Computed values

r2SCAN + SOC gives holes in Ba3Ag2Zn2P4 (P-3m1) (remark: The undoped crystal's own electrons and holes change the coefficient by 10 μV/K or more up to 10²⁰ per cm³ at 300 K, up to 10²⁰ at 600 K and up to 10²⁰ at 900 K, and the second set's often at heavier doping and lower temperature too. Those values hang on the overlap, and on giving electrons and holes the same relaxation time. r2SCAN can close a real gap) a highest power factor over relaxation time (900 K) of 18 ×10¹⁰ W/(m K² s).

HSE06 + SOC predicts that holes in HgZn2Se3 (Cc) has a highest power factor over relaxation time (with a coefficient of at least 100 microvolt per K, 300 K) of 6.5 ×10¹⁰ W/(m K² s) and a highest power factor over relaxation time (with a coefficient of at least 100 microvolt per K, 600 K) of 22 ×10¹⁰ W/(m K² s).

HSE06 + SOC predicts that electrons in GeSiSe3 (C2/m) has a highest power factor over relaxation time (with a coefficient of at least 100 microvolt per K, 300 K) of 4.9 ×10¹⁰ W/(m K² s) and a highest power factor over relaxation time (with a coefficient of at least 100 microvolt per K, 600 K) of 13 ×10¹⁰ W/(m K² s).

HSE06 + SOC gives holes in 4H-ZnSe (P63mc) a highest power factor over relaxation time (300 K) of 6.0 ×10¹⁰ W/(m K² s) and a highest power factor over relaxation time (600 K) of 14 ×10¹⁰ W/(m K² s).

HSE06 + SOC predicts that electrons in K4CdAs2 (R-3m) has a highest power factor over relaxation time (300 K) of 2.1 ×10¹⁰ W/(m K² s), a highest power factor over relaxation time (600 K) of 5.7 ×10¹⁰ W/(m K² s) and a highest power factor over relaxation time (900 K) of 10 ×10¹⁰ W/(m K² s).

r2SCAN + SOC predicts that holes in Ru2Ge3 (P-4c2) (remark: The undoped crystal's own electrons and holes change the coefficient by 10 μV/K or more up to 10¹⁸ per cm³ at 600 K and up to 10¹⁹ at 900 K, and the second set's often at heavier doping and lower temperature too. Those values hang on the gap, and on giving electrons and holes the same relaxation time. HSE06 gives these bands a gap of 0.78 eV) has a highest power factor over relaxation time (300 K) of 2.9 ×10¹⁰ W/(m K² s), a highest power factor over relaxation time (600 K) of 11 ×10¹⁰ W/(m K² s) and a highest power factor over relaxation time (900 K) of 17 ×10¹⁰ W/(m K² s).

HSE06 + SOC predicts that n-type conduction in MoSi2-type OsAl$_{2}$ has a highest power factor over relaxation time (300 K) of 29 ×10¹⁰ W/(m K² s), a highest power factor over relaxation time (600 K) of 76 ×10¹⁰ W/(m K² s) and a highest power factor over relaxation time (900 K) of 120 ×10¹⁰ W/(m K² s).

r2SCAN + SOC predicts that holes in MgAsS3 (C2/m) has a highest power factor over relaxation time (300 K) of 26 ×10¹⁰ W/(m K² s), a highest power factor over relaxation time (600 K) of 37 ×10¹⁰ W/(m K² s) and a highest power factor over relaxation time (900 K) of 40 ×10¹⁰ W/(m K² s).